Calculated properties

Crystal & Symmetry & System & Theory & ε(0) \\
\hline
Cu2MgSiSeS3 & Cm & - & DFT-r2SCAN & 8 \\
NaBa4B3N6 & Im-3m & - & DFT-r2SCAN & 17 \\
KAg2YCl6 & R-3 & - & DFT-PBEsol & 8 \\
ordered Hf0.5Zr0.5GeO4 & Cm & external pressure of 20 GPa & DFT-PBEsol & 11 \\
KBaTiTaO6 & R3m & - & DFT-r2SCAN & 72 \\
NaMg2InSe3S & Cm & - & DFT-PBEsol & 8 \\
Mg3Te2S & Cc & at 0.5 GPa & DFT-PBEsol & 8 \\
Sr2Zn2Sb2O & P63/mmc & - & DFT-r2SCAN & 18 \\
Cs3Au2Br & P4/mmm & - & DFT-PBEsol & 9 \\
ZnIn2TiO6 & R3 & ε_[0001] = -1.5%, uniaxial & DFT-r2SCAN & 20 \\
Cs2MgI2Br2 & I4/mmm & - & r2SCAN+D3(BJ)-ATM & 7 \\
lithium tetrafluoroaurate & C2/c & - & DFT-r2SCAN & 5 \\
ordered CaTiGe0.25Si0.75O5 & P1 & - & DFT-r2SCAN & 64 \\
Na2BaSi2O6 & P21 & - & DFT-r2SCAN & 8 \\
YScO2Te & P21/m & - & DFT-r2SCAN & 17 \\
AgTeO2(NO3) & Pbcn & - & DFT-r2SCAN & 14 \\